Simulation summary

NaInSe₂ (space group No. 166)
functional: r²SCAN
shear modulus μ: 27 GPa
modulus of elasticity: 67 GPa